Calculated properties

r²SCAN+rVV10 gives KCeTe4 (P4/nbm, No. 125) an energy above hull of 8 meV/atom, a cohesive energy of 3.67 eV/atom and a density of 5.46 g/cm³.